Nb5Mo (Cmmm) / DFT-r2SCAN / cell volume (Z = 2) 210.7 Å³ / volume per atom 17.56 Å³
Au2Sn3Sb (R-3) / DFT-r2SCAN / cell volume (hexagonal axes, 36 atoms) 905.0 Å³
TaS (P-6m2) / DFT-PBEsol / cell volume (Z = 1) 30.09 Å³ / volume per atom 15.05 Å³
Ti2NbMo5 (I4/mmm) / DFT-r2SCAN / cell volume 254.3 Å³ / number of formula units Z 2
CdAs2 (I4122) / PET-OMAD-S (machine-learned potential) / cell volume 297.3 Å³ / number of atoms in the cell 12
SrCa2In2As4 (C2/m) / DFT-HSE06 / cell volume (18 atoms) 527.3 Å³
Ti2CO (R-3m) / DFT-PBEsol / cell volume (hexagonal axes) 117.8 Å³ / number of atoms in the cell 12
Nd2Ti3O9 (Cm) / DFT-r2SCAN / cell volume 1374 Å³ / number of formula units Z 8 / volume per atom 12.27 Å³
Rb2KInIBr3 (Pm) / DFT-PBEsol / cell volume (8 atoms) 314.1 Å³ / volume per atom 39.27 Å³
Cr5MoGe2 (P-4m2) / DFT-r2SCAN / cell volume 98.69 Å³ / number of atoms in the cell 8
Mg3In3Sn (P63/m) / DFT-r2SCAN / cell volume 339.1 Å³ / number of atoms in the cell 14
RbHgScSe3 (C2/m) / r2SCAN+rVV10 / cell volume 737.5 Å³ / number of atoms in the cell 24 / volume per atom 30.73 Å³
Rb2MoF6 (P-3m1) / DFT-r2SCAN / cell volume 148.1 Å³ / number of formula units Z 1
AlCr2Ta3O12 (I41md) / r2SCAN+U / cell volume 768.2 Å³ / number of atoms in the cell 72
Cs2ZnHf5N8 (P2/m) / DFT-r2SCAN / cell volume 227.5 Å³ / number of atoms in the cell 16
Cs2Fe4Se3S (Amm2) / DFT-r2SCAN / cell volume 416.6 Å³ / number of formula units Z 2
Ta3B4 (Immm) / SevenNet-l3i5 (machine-learned potential) / cell volume (Z = 2) 146.4 Å³
MnAgGa (P63/mmc) / DFT-PBEsol / cell volume (Z = 2) 90.36 Å³
Gd7InV8F48 (Fm-3m) / r2SCAN+U / cell volume (Z = 4) 4539 Å³ / volume per atom 17.73 Å³
RbB2F7 (C2) / r2SCAN0 / cell volume 316.4 Å³ / number of atoms in the cell 20
NiMnO3 (Ibca) / DFT-HSE06 / cell volume 770.4 Å³ / number of formula units Z 16
CaNi2Al (P4/mmm) / r2SCAN+rVV10 / cell volume 60.08 Å³ / number of formula units Z 1
NiSnO3 (R3c) / r2SCAN+U / cell volume (hexagonal axes, 30 atoms) 330.9 Å³ / volume per atom 11.03 Å³
Na2MgSnSSe3 (Cm) / PET-OMAD-S (machine-learned potential) / cell volume 458.1 Å³ / number of formula units Z 2
K4AgAu3C8 (Fmmm) / DFT-PBEsol / cell volume 1560 Å³ / number of atoms in the cell 64
YInCO (P63mc) / DFT-r2SCAN / cell volume (Z = 2) 125.6 Å³
TiSn3S6Te2 (P3m1) / r2SCAN+D3(BJ)+SOC / cell volume (12 atoms) 290.8 Å³
Hg3(BH4)2Te2 (P1) / r2SCAN+rVV10 / cell volume 236.0 Å³ / number of atoms in the cell 15
Fe2Co2N (P4/mmm) / DFT-PBE / cell volume 52.82 Å³ / number of formula units Z 1
matlockite-type BaBrF (P4/nmm) / r2SCAN+rVV10 / cell volume (Z = 2) 149.6 Å³
YZr4N6 (C2/m) / r2SCAN+rVV10 / cell volume (22 atoms) 292.8 Å³ / volume per atom 13.31 Å³
LiZrNiIn (F-43m) / DFT-r2SCAN / cell volume 251.7 Å³ / number of formula units Z 4